Calculated properties

Mn1 O6 Sn2 in P4$_{2}$/mnm, T/K = 300; r2SCAN+U; size of cubic forces relative to harmonic forces in per cent for classical thermal motion 13; 4ph percentage of the scattering rate of heat-carrying modes 3; Wigner coherence term as a percentage of total κ$_{L}$ 1
Be1 S2 Zn1 in P3m1, T/K = 600; DFT-r2SCAN; size of cubic forces relative to harmonic forces in per cent for classical thermal motion 24; 4ph percentage of the scattering rate of heat-carrying modes 15; Wigner coherence term as a percentage of total κ$_{L}$ 1
BaCo(SO4)2 in P-1, at 300 K; r2SCAN+U; size of cubic forces relative to harmonic forces in per cent for classical thermal motion 13
Mg3 Mn1 S4 in P2/c, T/K = 600; DFT-r2SCAN; size of cubic forces relative to harmonic forces in per cent for classical thermal motion 27; 4ph percentage of the scattering rate of heat-carrying modes 20
Lu2Ge2O7 in P41212, at 300 K; DFT-r2SCAN; size of cubic forces relative to harmonic forces in per cent for classical thermal motion 14; 4ph percentage of the scattering rate of heat-carrying modes 8; Wigner coherence term as a percentage of total κ$_{L}$ 10
Co3 Cu1 O16 P4 in Pm, T/K = 300; r2SCAN+U; size of cubic forces relative to harmonic forces in per cent for classical thermal motion 14; 4ph percentage of the scattering rate of heat-carrying modes 17; Wigner coherence term as a percentage of total κ$_{L}$ 11
Sm3Cu3Sb4 in I-43d, at 300 K; DFT-r2SCAN; size of cubic forces relative to harmonic forces in per cent for classical thermal motion 17; 4ph percentage of the scattering rate of heat-carrying modes 5
Eu2 F8 Rb1 in C2/m, T/K = 300; DFT-r2SCAN; size of cubic forces relative to harmonic forces in per cent for classical thermal motion 22; 4ph percentage of the scattering rate of heat-carrying modes 11; Wigner coherence term as a percentage of total κ$_{L}$ 13
F1 N1 Ti1 in Pmmn, T/K = 300; r2SCAN+rVV10; size of cubic forces relative to harmonic forces in per cent for classical thermal motion 14; 4ph percentage of the scattering rate of heat-carrying modes 9; Wigner coherence term as a percentage of total κ$_{L}$ 4
Co1 Ru3 in P-6m2, T/K = 300; DFT-r2SCAN; size of cubic forces relative to harmonic forces in per cent for classical thermal motion 14; 4ph percentage of the scattering rate of heat-carrying modes 13; Wigner coherence term as a percentage of total κ$_{L}$ 1
CaAsP in Pm, at 600 K; DFT-r2SCAN; size of cubic forces relative to harmonic forces in per cent for classical thermal motion 28; 4ph percentage of the scattering rate of heat-carrying modes 9; Wigner coherence term as a percentage of total κ$_{L}$ 8
Mg2 O8 V3 in C2/m, T/K = 600; r2SCAN+U; size of cubic forces relative to harmonic forces in per cent for classical thermal motion 21; 4ph percentage of the scattering rate of heat-carrying modes 10; Wigner coherence term as a percentage of total κ$_{L}$ 26